Simulation summary

Formula	Symmetry	Method	Result
LaCu$_2$AlSn	P4/nmm	r²SCAN	electric field gradient V$_{zz}$ at La 5.28 ×10²¹ V/m²; electric field gradient asymmetry η at the lanthanum nucleus 0.00; La quadrupolar coupling constant C$_Q$ (absolute value) 26.3 MHz; highest La NQR frequency 5.63 MHz; electric field gradient V$_{zz}$ at Al -1.22 ×10²¹ V/m²; electric field gradient asymmetry η at the aluminum nucleus 0.00
CaMg$_3$Ni	Cmmm	r²SCAN	electric field gradient V$_{zz}$ at Ca -1.47 ×10²¹ V/m²; electric field gradient asymmetry η at the calcium nucleus 0.36; Ca quadrupolar coupling constant C$_Q$ (absolute value) 1.45 MHz; highest Ca NQR frequency 0.307 MHz; electric field gradient V$_{zz}$ at Ni -2.29 ×10²¹ V/m²; electric field gradient asymmetry η at the nickel nucleus 0.18
Sr$_2$CuGe$_2$Si	Fmmm	r²SCAN	electric field gradient V$_{zz}$ at Cu 5.09 ×10²¹ V/m²; electric field gradient asymmetry η at the copper nucleus 0.24; Cu quadrupolar coupling constant C$_Q$ (absolute value) 27.1 MHz; highest Cu NQR frequency 13.7 MHz; electric field gradient V$_{zz}$ at Ge 6.07 ×10²¹ V/m²; electric field gradient asymmetry η at the germanium nucleus 0.18
Sr5Zn2Bi	I4/mcm	r²SCAN	electric field gradient V$_{zz}$ at Zn 1.95 ×10²¹ V/m²; electric field gradient asymmetry η at the zinc nucleus 0.11; Zn quadrupolar coupling constant C$_Q$ (absolute value) 5.76 MHz; highest Zn NQR frequency 1.72 MHz; electric field gradient V$_{zz}$ at Bi 14.1 ×10²¹ V/m²; electric field gradient asymmetry η at the bismuth nucleus 0.00
Rb$_2$HfSi$_2$O$_7$	P2$_1$/m	r²SCAN	electric field gradient V$_{zz}$ at Hf 7.81 ×10²¹ V/m²; electric field gradient asymmetry η at the hafnium nucleus 0.13; Hf quadrupolar coupling constant C$_Q$ (absolute value) 637 MHz; highest Hf NQR frequency 136 MHz
HfPd$_9$Cu$_2$	P4/mmm	r²SCAN	electric field gradient V$_{zz}$ at Hf -3.20 ×10²¹ V/m²; electric field gradient asymmetry η at the hafnium nucleus 0.00; Hf quadrupolar coupling constant C$_Q$ (absolute value) 261 MHz; highest Hf NQR frequency 55.8 MHz; electric field gradient V$_{zz}$ at Cu 0.04 ×10²¹ V/m²; electric field gradient asymmetry η at the copper nucleus 0.00
Ti2CuAu2	C2/m	r²SCAN	electric field gradient V$_{zz}$ at Cu -0.39 ×10²¹ V/m²; Cu quadrupolar coupling constant C$_Q$ (absolute value) 2.06 MHz; highest Cu NQR frequency 1.05 MHz
RbTlB2Br8	R-3	r²SCAN+rVV10	electric field gradient V$_{zz}$ at Rb 0.28 ×10²¹ V/m²; electric field gradient asymmetry η at the rubidium nucleus 0.00; Rb quadrupolar coupling constant C$_Q$ (absolute value) 0.919 MHz; highest Rb NQR frequency 0.460 MHz; electric field gradient V$_{zz}$ at Tl -7.60 ×10²¹ V/m²; electric field gradient asymmetry η at the thallium nucleus 0.00
BaAu$_3$Bi	C2/m	r²SCAN+rVV10	electric field gradient V$_{zz}$ at Ba 6.30 ×10²¹ V/m²; electric field gradient asymmetry η at the barium nucleus 0.49; Ba quadrupolar coupling constant C$_Q$ (absolute value) 36.0 MHz; highest Ba NQR frequency 18.7 MHz; electric field gradient V$_{zz}$ at Bi -65.0 ×10²¹ V/m²; electric field gradient asymmetry η at the bismuth nucleus 0.03
Zr3PtCu2Al3	P-62m	r²SCAN	electric field gradient V$_{zz}$ at Zr -6.32 ×10²¹ V/m²; electric field gradient asymmetry η at the zirconium nucleus 0.38; Zr quadrupolar coupling constant C$_Q$ (absolute value) 26.9 MHz; highest Zr NQR frequency 7.85 MHz; electric field gradient V$_{zz}$ at Cu -2.72 ×10²¹ V/m²; electric field gradient asymmetry η at the copper nucleus 0.00
Ti$_3$NbPt$_{12}$	P4/mmm	r²SCAN	electric field gradient V$_{zz}$ at Nb 1.64 ×10²¹ V/m²; electric field gradient asymmetry η at the niobium nucleus 0.00; Nb quadrupolar coupling constant C$_Q$ (absolute value) 12.7 MHz; highest Nb NQR frequency 2.12 MHz
Cs2KCd2Cl7	I4/mmm	r²SCAN+rVV10	electric field gradient V$_{zz}$ at Cs -1.58 ×10²¹ V/m²; electric field gradient asymmetry η at the cesium nucleus 0.00; Cs quadrupolar coupling constant C$_Q$ (absolute value) 0.131 MHz; highest Cs NQR frequency 0.028 MHz; electric field gradient V$_{zz}$ at K 0.19 ×10²¹ V/m²; electric field gradient asymmetry η at the potassium nucleus 0.00